Calculated properties

trigonal SrZnBiH [P3m1, No. 156] | r2SCAN | E_above_hull 0.0 meV per atom | atomisation energy per atom 2.60 eV per atom | mass per unit volume 6.69 g/cc | formation energy with SOC -0.604 eV per atom
rhombohedral MnAl2TiO6 [R3, No. 146] | r²SCAN+U | E_above_hull 60 meV per atom | mass per unit volume 4.40 g/cc
rhombohedral V2Fe3Ge2 [R3m, No. 160] | r2SCAN | E_above_hull 86 meV per atom | atomisation energy per atom 4.59 eV per atom | mass per unit volume 7.99 g/cc
rhombohedral NaTlBa2Br6 [R3, No. 146] | r²SCAN+rVV10 | E_above_hull 103 meV per atom | atomisation energy per atom 3.67 eV per atom | mass per unit volume 4.22 g/cc | formation energy with SOC -1.963 eV per atom
orthorhombic NaAgPbCl4 [Imma, No. 74] | r²SCAN+rVV10 | E_above_hull 62 meV per atom | atomisation energy per atom 3.18 eV per atom | mass per unit volume 4.21 g/cc | formation energy with SOC -1.326 eV per atom
monoclinic MnGa2Br8 [C2/m, No. 12] | r²SCAN+U+rVV10 | E_above_hull 0.0 meV per atom | mass per unit volume 4.10 g/cc
triclinic NaCa3MgFeSi4O14 [P1, No. 1] | r²SCAN+U | E_above_hull 31 meV per atom | mass per unit volume 3.02 g/cc
triclinic Ca2MgAl2Si3O12 [P-1, No. 2] | r2SCAN | E_above_hull 6 meV per atom | atomisation energy per atom 6.30 eV per atom | mass per unit volume 3.36 g/cc
monoclinic NiV3O8 [C2, No. 5] | r²SCAN+U | E_above_hull 117 meV per atom | mass per unit volume 2.44 g/cc
triclinic K2SnS3 [P-1, No. 2] | r²SCAN+rVV10 | E_above_hull 0.0 meV per atom | atomisation energy per atom 3.53 eV per atom | mass per unit volume 2.78 g/cc | formation energy with SOC -1.101 eV per atom
monoclinic C6H8N2O3S [P21/c, No. 14] | r²SCAN+rVV10 | E_above_hull 170 meV per atom | atomisation energy per atom 4.71 eV per atom | mass per unit volume 1.71 g/cc
monoclinic Tl2WCl8 [C2/m, No. 12] | r²SCAN+rVV10 | E_above_hull 93 meV per atom | atomisation energy per atom 3.21 eV per atom | mass per unit volume 4.32 g/cc | formation energy with SOC -1.032 eV per atom
Er2Sn2O7 pyrochlore | r2SCAN (remark: 4f levels left out) | E_above_hull 0.0 meV per atom | mass per unit volume 8.25 g/cc | formation energy with SOC -2.862 eV per atom
monoclinic KCrP4O12 [C2/m, No. 12] | r²SCAN+U | E_above_hull 0.0 meV per atom | mass per unit volume 2.57 g/cc
monoclinic LaTcO4Br [C2/m, No. 12] | r2SCAN | E_above_hull 25 meV per atom | atomisation energy per atom 5.52 eV per atom | mass per unit volume 4.56 g/cc
InOCl [Pmmn] | r²SCAN+rVV10 | E_above_hull 0.0 meV per atom | atomisation energy per atom 3.98 eV per atom | mass per unit volume 4.75 g/cc; vs measured: density = 4.64 g/cm³